Simulation summary

ordered Mg₀.₅Zn₀.₅Se in I4̄2d by r²SCAN+rVV10 → average Mg vibrational frequency ωav 255 cm⁻¹, average Zn vibrational frequency ωav 145 cm⁻¹, average Se vibrational frequency ωav 149 cm⁻¹